At the r2SCAN+rVV10 level, sodium protactinium chloride (NaPaCl6) (R-3) shows a hole mass (in the ab plane) of 7.7 m_e and a hole mass (along c) of 10 m_e. At the r²SCAN level, BaCrS3 (P63/mmc) shows a mean Bader basin volume (Ba) of 25.9 Å³, a mean Bader basin volume (Cr) of 8.9 Å³ and a mean Bader basin volume (S) of 25.3 Å³.